According to PET-OMat-S (machine-learned potential), InAlLa$_{2}$GeSi in Imm2, #44 has a unit-cell volume of 296.6 Å³ and a number of formula units Z of 2.
According to r2SCAN, Ga$_{8}$As$_{3}$PSb$_{4}$ in R-3m, #166 has a conventional cell volume (hexagonal axes) of 1006 Å³ and a number of formula units Z of 3.
At the optB88-vdW level, LaRu2GeP in I4mm shows a cell volume (10 atoms) of 183.3 Å³.
At the r2SCAN level, half-Heusler SnAuSc in F-43m, #216 shows a cell volume of 270.8 Å³ and a number of formula units Z of 4.